Calculated properties

1. rock-salt MnO [Fm-3m], neutral Mn vacancy defect, Mn-rich: r2SCAN+U change in net magnetisation 3 μB
2. antiperovskite SnCa<sub>3</sub>O, neutral O vacancy defect, O-rich: r2SCAN change in net magnetisation 0.0 μB
3. orthorhombic MoSr<sub>2</sub>O<sub>4</sub> [Pbca], neutral O vacancy defect, site 8c at -0.0 0.66 0.46, O-rich: r2SCAN+U change in net magnetisation 2 μB
4. orthorhombic CaO<sub>3</sub> [Aea2], neutral O vacancy defect, site 4a at 0 0 0.47, O-rich: r2SCAN change in net magnetisation 0.0 μB
5. junitoite (CaZn<sub>2</sub>Si<sub>2</sub>O<sub>7</sub>·H<sub>2</sub>O), neutral Zn vacancy defect, Zn-rich: r2SCAN change in net magnetisation 0.0 μB
6. rhombohedral PtSe<sub>2</sub> [R-3m], neutral Pt vacancy defect, Pt-rich: r2SCAN+rVV10 change in net magnetisation 0.0 μB
7. orthorhombic CrBa<sub>2</sub>O<sub>4</sub> [Pnma], neutral Cr vacancy defect, Cr-rich: r2SCAN+U change in net magnetisation 0.0 μB
8. SrCrSi4O10 [P4/ncc], neutral Si vacancy, Si-rich: r2SCAN+U change in net magnetisation 2.1 μB